DFT-r2SCAN gives tetragonal AuCuSn intermetallic (space group I4/mmm) (remark: doubtful: it includes the strain energy of another functional's geometry) a formation energy of -0.07 eV per atom.

DFT-r2SCAN gives orthorhombic TaNbRhPt intermetallic (space group Pmmm) a formation energy of -0.62 eV per atom.

r2SCAN+U predicts that LiCo(SO4)(OH) (space group P21/c) has a formation energy of -1.69 eV per atom.

revPBE+D3 gives Er2CdS4 spinel a formation energy of -1.74 eV per atom.

DFT-r2SCAN gives Sr2CoPN (space group P21/m) a formation energy of -0.88 eV per atom.

DFT-PBEsol gives tetragonal Al3Si2N3O4 (space group I-4m2) a formation energy of -1.37 eV per atom.

DFT-r2SCAN gives monoclinic Zr32BN40 (space group Cm) (non-spin-polarized) a formation energy of -1.80 eV per atom.

DFT-PBEsol predicts that orthorhombic Cu2SiSe3 (space group Cmc21) has a formation energy of -0.27 eV per atom.

DFT-r2SCAN gives Sc3GaO (space group P63/mmc) a formation energy of -1.61 eV per atom.

HSE06+D3(BJ) predicts that triclinic C50H56F4N4S2 (space group P-1) (remark: doubtful: it includes the strain energy of another functional's geometry) has a formation energy of -0.12 eV per atom.

r2SCAN+U gives monoclinic potassium iron oxide (K14Fe4O13) (space group P21/c) a formation energy of -1.62 eV per atom.

DFT-r2SCAN predicts that cubic CuSe2 has a formation energy of -0.13 eV per atom. In experiments on CuSe2 (phase not stated), the formation enthalpy is -41.2 kJ/mol (298.15 K, mean of calorimetric and electrochemical values).

revPBE+D3 gives B3 BeS a formation energy of -1.07 eV per atom. In experiments on it, the formation enthalpy is -238 kJ/mol (298 K).

DFT-r2SCAN gives trigonal Hf2V5Ni3 intermetallic (space group P-3m1) a formation energy of -0.14 eV per atom.

DFT-r2SCAN gives tetragonal GdIrGa5 intermetallic (space group P4/mmm) a formation energy of -0.59 eV per atom.

DFT-PBEsol gives AgCu (space group R-3m) a formation energy of 0.12 eV per atom.

SevenNet-l3i5 (machine-learned potential) predicts that tetragonal strontium chromium carbide (Sr4Cr2C) (space group I41/amd) (remark: not the ground state) has a formation energy of 0.67 eV per atom.

r2SCAN+rVV10 gives monoclinic La2Co intermetallic (space group C2/m) a formation energy of 0.02 eV per atom.

DFT-HSE06 predicts that trigonal sodium tin chloride (Na2SnCl6) (space group P-31m) has a formation energy of -1.40 eV per atom.

r2SCAN+rVV10 predicts that trigonal bismuth indium tungsten selenide (BiInWSe5) (space group P-3) has a formation energy of -0.53 eV per atom.

r2SCAN+rVV10 gives monoclinic In3AsP2 (space group Cc) a formation energy of -0.35 eV per atom.

DFT-r2SCAN predicts that tetragonal yttrium vanadium oxide (YVO4) (space group P4/nbm) has a formation energy of -3.22 eV per atom.

r2SCAN+rVV10 gives monoclinic C16H16Br2O4S2 (space group C2/c) a formation energy of -0.15 eV per atom.

BLYP+D3(BJ) predicts that tetragonal magnesium mercury sulfide (MgHg4S5) (space group I-4m2) has a formation energy of -0.80 eV per atom.